Computed values

Formula, Space group, Functional, Result
monoclinic copper niobate, -, r²SCAN, Cu-projected mean phonon frequency 195 cm⁻¹; Nb-projected mean phonon frequency 248 cm⁻¹; O-projected mean phonon frequency 444 cm⁻¹
AlCa₂GeP, "P2₁/m, #11", r²SCAN, Ca-projected mean phonon frequency 162 cm⁻¹; Al-projected mean phonon frequency 274 cm⁻¹; Ge-projected mean phonon frequency 144 cm⁻¹; P-projected mean phonon frequency 225 cm⁻¹
rhombohedral neodymium oxyfluoride, "R3̄m, #166", r²SCAN, Nd-projected mean phonon frequency 148 cm⁻¹; O-projected mean phonon frequency 406 cm⁻¹; F-projected mean phonon frequency 268 cm⁻¹
FeCu₂SiS₄, "I4̄2m, #121", r²SCAN, Cu-projected mean phonon frequency 122 cm⁻¹; Fe-projected mean phonon frequency 168 cm⁻¹; Si-projected mean phonon frequency 374 cm⁻¹; S-projected mean phonon frequency 284 cm⁻¹
Fe₂MgSr₄O₆S₂, "P4̄m2, #115", r²SCAN, Sr-projected mean phonon frequency 139 cm⁻¹; Mg-projected mean phonon frequency 256 cm⁻¹; Fe-projected mean phonon frequency 265 cm⁻¹; O-projected mean phonon frequency 372 cm⁻¹; S-projected mean phonon frequency 207 cm⁻¹
HgBeSe2, I-42d, r²SCAN, Hg-projected mean phonon frequency 62 cm⁻¹; Be-projected mean phonon frequency 437 cm⁻¹; Se-projected mean phonon frequency 156 cm⁻¹
demicheleite-(Cl) (bismuth sulfochloride), -, r2SCAN+rVV10, Bi-projected mean phonon frequency 78 cm⁻¹; S-projected mean phonon frequency 247 cm⁻¹; Cl-projected mean phonon frequency 134 cm⁻¹
CdAg₂GeS₄, "I4̄2m, #121", r²SCAN, Ag-projected mean phonon frequency 67 cm⁻¹; Cd-projected mean phonon frequency 92 cm⁻¹; Ge-projected mean phonon frequency 203 cm⁻¹; S-projected mean phonon frequency 252 cm⁻¹
CuBiS, "P1, #1", r²SCAN, Bi-projected mean phonon frequency 71 cm⁻¹; Cu-projected mean phonon frequency 113 cm⁻¹; S-projected mean phonon frequency 238 cm⁻¹
WO₂ (tungsten dioxide), "Fm3̄m, #225", r2SCAN+U, W-projected mean phonon frequency 187 cm⁻¹; O-projected mean phonon frequency 530 cm⁻¹
Sc₂Ba₂O₅, "Pbam, #55", r²SCAN, Ba-projected mean phonon frequency 106 cm⁻¹; Sc-projected mean phonon frequency 305 cm⁻¹; O-projected mean phonon frequency 354 cm⁻¹
RhLi₄SbO₆, "C2, #5", r²SCAN, Li-projected mean phonon frequency 321 cm⁻¹; Rh-projected mean phonon frequency 261 cm⁻¹; Sb-projected mean phonon frequency 237 cm⁻¹; O-projected mean phonon frequency 448 cm⁻¹
YIr2Si2, I4/mmm, r²SCAN, Y-projected mean phonon frequency 138 cm⁻¹; Ir-projected mean phonon frequency 143 cm⁻¹; Si-projected mean phonon frequency 359 cm⁻¹
half-Heusler ScPdBi, F-43m, r²SCAN, average phonon frequency 138 cm⁻¹; first-moment Debye temperature 265 K; largest frequency gap in the phonon band structure 27 cm⁻¹; vibrational energy at 0 K 25.7 meV per atom; constant-volume specific heat capacity at 298 K 0.199 kJ/(kg K)
SnCuDy₃Se₇, "P6₃, #173", r²SCAN, Dy-projected mean phonon frequency 90 cm⁻¹; Cu-projected mean phonon frequency 133 cm⁻¹; Sn-projected mean phonon frequency 148 cm⁻¹; Se-projected mean phonon frequency 144 cm⁻¹
Al₃LiCs₂F₁₂, "R3̄m, #166", r²SCAN, Cs-projected mean phonon frequency 57 cm⁻¹; Li-projected mean phonon frequency 316 cm⁻¹; Al-projected mean phonon frequency 463 cm⁻¹; F-projected mean phonon frequency 328 cm⁻¹
K₂ZrN₆H₁₂, "R3̄c, #167", r²SCAN, K-projected mean phonon frequency 93 cm⁻¹; Zr-projected mean phonon frequency 197 cm⁻¹; N-projected mean phonon frequency 445 cm⁻¹; H-projected mean phonon frequency 1627 cm⁻¹
AgO₂F, "C222₁, #20", r²SCAN, Ag-projected mean phonon frequency 94 cm⁻¹; O-projected mean phonon frequency 371 cm⁻¹; F-projected mean phonon frequency 219 cm⁻¹
RuMgAgF₆, "P3̄1c, #163", r²SCAN, Ag-projected mean phonon frequency 85 cm⁻¹; Mg-projected mean phonon frequency 325 cm⁻¹; Ru-projected mean phonon frequency 240 cm⁻¹; F-projected mean phonon frequency 293 cm⁻¹
KF·2H₂O, "Pmc2₁, #26", r2SCAN+rVV10, K-projected mean phonon frequency 127 cm⁻¹; O-projected mean phonon frequency 347 cm⁻¹; H-projected mean phonon frequency 1706 cm⁻¹; F-projected mean phonon frequency 205 cm⁻¹
GaAu₂NiO₆, "C2/c, #15", r2SCAN+U, Ni-projected mean phonon frequency 296 cm⁻¹; Au-projected mean phonon frequency 160 cm⁻¹; Ga-projected mean phonon frequency 203 cm⁻¹; O-projected mean phonon frequency 484 cm⁻¹
SnMnSr, "P4/nmm, #129", r²SCAN, average phonon frequency 119 cm⁻¹; first-moment Debye temperature 228 K; largest frequency gap in the phonon band structure 11 cm⁻¹; vibrational energy at 0 K 22.1 meV per atom; constant-volume specific heat capacity at 298 K 0.278 kJ/(kg K)
Ho₂O₂CN₂, "P3̄m1, #164", r²SCAN, Ho-projected mean phonon frequency 146 cm⁻¹; C-projected mean phonon frequency 858 cm⁻¹; O-projected mean phonon frequency 459 cm⁻¹; N-projected mean phonon frequency 560 cm⁻¹
Sr₂TeSe, "R3̄m, #166", r2SCAN+rVV10, Sr-projected mean phonon frequency 111 cm⁻¹; Te-projected mean phonon frequency 95 cm⁻¹; Se-projected mean phonon frequency 116 cm⁻¹
Y₅Ge₂O₁₂, "C2/m, #12", r²SCAN, average phonon frequency 340 cm⁻¹; first-moment Debye temperature 653 K; largest frequency gap in the phonon band structure 9 cm⁻¹; vibrational energy at 0 K 63.3 meV per atom; constant-volume specific heat capacity at 298 K 0.476 kJ/(kg K)
ScYTeO₆, "P3̄1c, #163", r²SCAN, Y-projected mean phonon frequency 168 cm⁻¹; Sc-projected mean phonon frequency 291 cm⁻¹; Te-projected mean phonon frequency 259 cm⁻¹; O-projected mean phonon frequency 452 cm⁻¹
wolframite nickel tungstate, -, r2SCAN+U, Ni-projected mean phonon frequency 216 cm⁻¹; W-projected mean phonon frequency 197 cm⁻¹; O-projected mean phonon frequency 487 cm⁻¹
Ga₂TeS₂, "I4₁md, #109", r2SCAN+rVV10, Ga-projected mean phonon frequency 176 cm⁻¹; Te-projected mean phonon frequency 96 cm⁻¹; S-projected mean phonon frequency 272 cm⁻¹
Al₄SrBaO₈, "Imm2, #44", r²SCAN, Ba-projected mean phonon frequency 86 cm⁻¹; Sr-projected mean phonon frequency 139 cm⁻¹; Al-projected mean phonon frequency 491 cm⁻¹; O-projected mean phonon frequency 466 cm⁻¹
InCdPSe, "R3m, #160", r2SCAN+rVV10, Cd-projected mean phonon frequency 100 cm⁻¹; In-projected mean phonon frequency 120 cm⁻¹; P-projected mean phonon frequency 287 cm⁻¹; Se-projected mean phonon frequency 151 cm⁻¹
SrGa₂Se₄ (strontium selenogallate), "Cccm, #66", r2SCAN+rVV10, Sr-projected mean phonon frequency 99 cm⁻¹; Ga-projected mean phonon frequency 179 cm⁻¹; Se-projected mean phonon frequency 144 cm⁻¹
AlTa₄C₃ MAX phase, -, r²SCAN, Ta-projected mean phonon frequency 154 cm⁻¹; Al-projected mean phonon frequency 244 cm⁻¹; C-projected mean phonon frequency 627 cm⁻¹